DFT results

1. LiCuZn2 [Immm]: vdW-DF2 unit cell volume 118.8 Å³, number of formula units Z 2
2. Sr$_3$SeTe$_2$ [Immm, #71]: optB88-vdW cell volume V (Z = 2) 423.4 Å³
3. intermetallic TiFeRu$_2$ [Fm$\bar{3}$m, #225]: DFT-PBE cell volume 222.7 Å³, number of formula units Z 4
4. Zn$_4$Se$_3$SF$_4$ [P1, #1]: PET-MAD-S 1.6+D3(BJ) (machine-learned potential) cell volume (12 atoms) 237.4 Å³